Simulation summary

We ran HISS+SOC on AlAsGa₃PSb₂ (Pm, No. 6) and found that its average volume per atom is 24.6 Å³/atom.
When SiTe₅Y₅ (C2/m, No. 12) is calculated with r²SCAN+rVV10, the average volume per atom is 30.6 Å³/atom.
We ran HSE06 on Mo₃NbTaW (Cmm2, No. 35) and found that its average volume per atom is 16.2 Å³/atom.
When TiTa2NbC4 (Pmm2) is calculated with r2SCAN, the average volume per atom is 10.9 Å³/atom.
When KSe₂Y (R3m, No. 160) is calculated with BLYP, the average volume per atom is 31.2 Å³/atom.
When MgTi3N4 (Cmmm) is calculated with r2SCAN, the average volume per atom is 9.5 Å³/atom.
We ran HSE06 on Hg₃Mg₃S₄Se₂ (P3m1, No. 156) and found that its average volume per atom is 25.5 Å³/atom.
We ran r2SCAN on AsRuV (Pnma, No. 62) and found that its average volume per atom is 14.6 Å³/atom.